| formula | symmetry | theory | result |
|---|---|---|---|
| Al4B3P7 | Imm2 | r2SCAN | formation energy from the elements -0.42 eV/atom |
| CaScMgPt2 | I-4m2 | r2SCAN | DOS(E_F) (with SOC) 0.44 per eV per atom; atomization energy per atom with SOC 4.57 eV/atom |